{"formula": "Cu₂ZnSiSe₂S₂", "sg": "#5", "xc": "an optimally tuned hybrid (PBE-based)", "tuned amount of Fock exchange in the short range [%]": 25.7, "second central moment of the Wannier function used in the tuning procedure [Å²]": 3.75}
{"formula": "ZnAl₂SnP₄", "sg": "#121", "xc": "an optimally tuned hybrid (PBE-based)", "tuned amount of Fock exchange in the short range [%]": 24.4, "second central moment of the Wannier function used in the tuning procedure [Å²]": 2.94}
{"formula": "LaAgZnAs₂", "sg": "#156", "xc": "an optimally tuned hybrid (PBE-based)", "tuned amount of Fock exchange in the short range [%]": 20.5, "second central moment of the Wannier function used in the tuning procedure [Å²]": 4.12}
{"formula": "KTaO(P₂O₇)", "sg": "#14", "xc": "an optimally tuned hybrid (PBE-based)", "tuned amount of Fock exchange in the short range [%]": 29.0, "second central moment of the Wannier function used in the tuning procedure [Å²]": 1.10}
{"formula": "MoN₂H₂", "sg": "#194", "xc": "an optimally tuned hybrid (PBE-based)", "tuned amount of Fock exchange in the short range [%]": 12.1, "second central moment of the Wannier function used in the tuning procedure [Å²]": 5.28}